Computed values

[Tersoff (force field)] Si₃Ge₅ (space group Cm, #8): conventional cell volume (16 atoms) = 365.3 Å³, volume per atom = 22.83 Å³
[r2SCAN meta-GGA] V2Sb (space group P4/nmm): conventional cell volume (Z = 2) = 110.8 Å³
[r2SCAN meta-GGA] LiAuBr₂ (space group R3̄m, #166): conventional cell volume (hexagonal axes, Z = 3) = 313.2 Å³, volume per atom = 26.10 Å³
[r2SCAN meta-GGA] Sr₅Cr₂N₆ (space group C2/c, #15): conventional cell volume = 885.6 Å³, number of formula units Z = 4